compound & symmetry & method & remark & result & experimental value \\
\hline
KCaP & #129 & r²SCAN+rVV10 & - & energy above the hull (EAH) 0.0 meV atom⁻¹; cohesive energy 3.20 eV per atom; density ρ 1.98 g/cc & - \\
Sr$_2$As$_2$S$_5$ & #29 & r²SCAN & - & energy above the hull (EAH) 0.0 meV atom⁻¹; cohesive energy 3.89 eV per atom; density ρ 3.61 g/cc & - \\
RbPdRu2O8 & C2/m & r²SCAN & - & energy above the hull (EAH) 88 meV atom⁻¹; cohesive energy 4.29 eV per atom; density ρ 4.55 g/cc & - \\
Cs$_6$O$_2$Te & #157 & r²SCAN+rVV10 & - & energy above the hull (EAH) 53 meV atom⁻¹; cohesive energy 2.63 eV per atom; density ρ 4.30 g/cc; formation energy per atom including spin-orbit coupling -1.196 eV per atom & - \\
CaPO$_3$ & #14 & r²SCAN & - & energy above the hull (EAH) 107 meV atom⁻¹; cohesive energy 5.64 eV per atom; density ρ 2.57 g/cc & - \\
LiAc$_2$NpS$_5$ & #36 & r²SCAN & - & energy above the hull (EAH) 26 meV atom⁻¹; cohesive energy 5.33 eV per atom; density ρ 6.45 g/cc; formation energy per atom including spin-orbit coupling -2.220 eV per atom & - \\
C$_{27}$H$_{29}$NO$_6$S & #1 & r²SCAN+rVV10 & - & energy above the hull (EAH) 219 meV atom⁻¹; cohesive energy 4.88 eV per atom; density ρ 1.43 g/cc & - \\
K$_2$NaDyF$_6$ & #87 & r²SCAN & 4f levels left out & energy above the hull (EAH) 36 meV atom⁻¹; density ρ 3.85 g/cc & - \\
Ce$_2$MnO$_2$S$_2$ & #12 & r²SCAN & - & energy above the hull (EAH) 55 meV atom⁻¹; cohesive energy 5.94 eV per atom; density ρ 5.55 g/cc & - \\
Ba2MnO4 & I4/mmm & r²SCAN+U & - & energy above the hull (EAH) 27 meV atom⁻¹; density ρ 6.38 g/cc & - \\
C$_{18}$H$_{10}$Cl$_8$CuF$_4$N$_2$S$_2$ & #2 & r²SCAN+rVV10 & - & energy above the hull (EAH) 282 meV atom⁻¹; cohesive energy 4.62 eV per atom; density ρ 1.97 g/cc & - \\
CoW(PO4)2 & P21/m & r²SCAN+U & - & energy above the hull (EAH) 56 meV atom⁻¹; density ρ 5.05 g/cc & - \\
CdTe & #181 & r²SCAN+rVV10 & - & energy above the hull (EAH) 72 meV atom⁻¹; cohesive energy 2.36 eV per atom; density ρ 6.47 g/cc; formation energy per atom including spin-orbit coupling -0.438 eV per atom & CdTe (F-43m): cohesive energy = 99 kcal/mol, density = 5.85 g/cm³ (300 K); CdTe (zincblende, F-43m): formation enthalpy = -22.1 kcal/mol \\
Ge(SO$_3$)$_2$ & #14 & r²SCAN & - & energy above the hull (EAH) 32 meV atom⁻¹; cohesive energy 4.28 eV per atom; density ρ 3.29 g/cc & - \\
Li$_2$TlAlO$_4$ & #121 & r²SCAN & - & energy above the hull (EAH) 37 meV atom⁻¹; cohesive energy 4.61 eV per atom; density ρ 5.59 g/cc; formation energy per atom including spin-orbit coupling -2.079 eV per atom & - \\
C$_9$H$_{13}$N$_5$O$_5$ & #4 & r²SCAN+rVV10 & - & energy above the hull (EAH) 229 meV atom⁻¹; cohesive energy 4.67 eV per atom; density ρ 1.63 g/cc & - \\